Computed values

crystal	symmetry	method	remark	result	experiment
monoclinic C16H10CoN12	C2/m	r²SCAN+rVV10	-	distance to the convex hull 283 meV atom⁻¹; cohesive energy Ec 5.23 eV/atom; density 1.64 g cm⁻³	-
triclinic Ba2GdAlSe5	P-1	r²SCAN+rVV10	-	distance to the convex hull 0.0 meV atom⁻¹; cohesive energy Ec 4.92 eV/atom; density 5.36 g cm⁻³	-
tetragonal CuZn2SbSe4	I-42m	r²SCAN+rVV10	-	distance to the convex hull 135 meV atom⁻¹; cohesive energy Ec 3.04 eV/atom; density 5.34 g cm⁻³; E_form (SOC) -0.399 eV/atom	-
rhombohedral Li3CeS3	R-3	r²SCAN	-	distance to the convex hull 29 meV atom⁻¹; cohesive energy Ec 4.32 eV/atom; density 2.93 g cm⁻³	-
triclinic C21H34O4SSi	P1	r²SCAN+rVV10	-	distance to the convex hull 177 meV atom⁻¹; cohesive energy Ec 4.51 eV/atom; density 1.30 g cm⁻³	-
orthorhombic Cs2LiTaSe4	Fddd	r²SCAN+rVV10	-	distance to the convex hull 3 meV atom⁻¹; cohesive energy Ec 4.13 eV/atom; density 4.67 g cm⁻³; E_form (SOC) -1.335 eV/atom	-
tetragonal SrPbBr2F2	P4mm	r²SCAN	-	distance to the convex hull 30 meV atom⁻¹; cohesive energy Ec 4.13 eV/atom; density 6.13 g cm⁻³; E_form (SOC) -2.565 eV/atom	-
monoclinic PrNdCl3	C2/m	r²SCAN+rVV10	4f levels left out	distance to the convex hull 0.0 meV atom⁻¹; density 4.51 g cm⁻³	-
orthorhombic CsUPuO6	Imma	r²SCAN	-	distance to the convex hull 33 meV atom⁻¹; cohesive energy Ec 5.96 eV/atom; density 6.80 g cm⁻³; E_form (SOC) -3.094 eV/atom	-
monoclinic SrP2	P21/c	r²SCAN	-	distance to the convex hull 0.0 meV atom⁻¹; cohesive energy Ec 3.81 eV/atom; density 3.38 g cm⁻³	-
trigonal La6FeGe2S14	P3	r²SCAN	-	distance to the convex hull 0.0 meV atom⁻¹; cohesive energy Ec 5.21 eV/atom; density 4.53 g cm⁻³	La6FeGe2S14 (hexagonal, P63): density 4.59 g/cm³ (calculated from X-ray cell)
monoclinic Tl3Nd2PmSe6	C2/m	r²SCAN+rVV10	4f levels left out	distance to the convex hull 0.0 meV atom⁻¹; density 6.96 g cm⁻³; E_form (SOC) -1.554 eV/atom	-
monoclinic LiCr5S8	Cm	r²SCAN	-	distance to the convex hull 32 meV atom⁻¹; cohesive energy Ec 4.13 eV/atom; density 3.30 g cm⁻³	-
monoclinic Sm2Ta2O7Cl2	C2/m	r²SCAN	4f levels left out	distance to the convex hull 0.0 meV atom⁻¹; density 7.48 g cm⁻³; E_form (SOC) -3.278 eV/atom	-
orthorhombic AgBiZrS4	Imma	r²SCAN	-	distance to the convex hull 0.0 meV atom⁻¹; cohesive energy Ec 4.21 eV/atom; density 5.23 g cm⁻³; E_form (SOC) -0.917 eV/atom	-
monoclinic C7H7ClCoN2O4	C2/c	r²SCAN+rVV10	-	distance to the convex hull 206 meV atom⁻¹; cohesive energy Ec 4.93 eV/atom; density 2.08 g cm⁻³	-
monoclinic Li3Cr2PuSe6	C2/m	r²SCAN	-	distance to the convex hull 34 meV atom⁻¹; cohesive energy Ec 3.81 eV/atom; density 5.74 g cm⁻³; E_form (SOC) -1.289 eV/atom	-
orthorhombic ThV2O6(SeO3)	Pbcm	r²SCAN	-	distance to the convex hull 6 meV atom⁻¹; cohesive energy Ec 5.86 eV/atom; density 5.18 g cm⁻³; E_form (SOC) -2.527 eV/atom	-
tetragonal HgFe2S2	I4/mmm	r²SCAN+rVV10	-	distance to the convex hull 55 meV atom⁻¹; cohesive energy Ec 3.72 eV/atom; density 5.81 g cm⁻³; E_form (SOC) -0.353 eV/atom	-
CaPuGe2O7	C2	r²SCAN	-	distance to the convex hull 62 meV atom⁻¹; cohesive energy Ec 5.57 eV/atom; density 5.65 g cm⁻³; E_form (SOC) -2.590 eV/atom	-
tetragonal InClF2	P42/mnm	r²SCAN	-	distance to the convex hull 11 meV atom⁻¹; cohesive energy Ec 3.69 eV/atom; density 4.42 g cm⁻³	-
orthorhombic BaGa2Sb2	Pnma	r²SCAN+rVV10	-	distance to the convex hull 0.0 meV atom⁻¹; cohesive energy Ec 3.44 eV/atom; density 5.94 g cm⁻³; E_form (SOC) -0.664 eV/atom	density 5.95 g/cm³ (orthorhombic, calculated from X-ray cell)
cubic Fr2KTbI6	Fm-3m	r²SCAN+rVV10	4f levels left out	distance to the convex hull 32 meV atom⁻¹; density 4.74 g cm⁻³; E_form (SOC) -1.667 eV/atom	-
low-temperature lithium arsenate	-	r²SCAN	-	distance to the convex hull 0.0 meV atom⁻¹; cohesive energy Ec 4.46 eV/atom; density 3.20 g cm⁻³	density 3.07 g/cm³ (orthorhombic, 288 K)